Computed values

- Lu2ZnTiO6 (space group R3): r²SCAN volume of the unit cell (hexagonal axes, Z = 3) 360.3 Å³